DFT (PBEsol) run on Ta₂VC [P6₃/mmc], using the Ta₂AlC cell parameters finished: magnetic moment = 0.19 μB per atom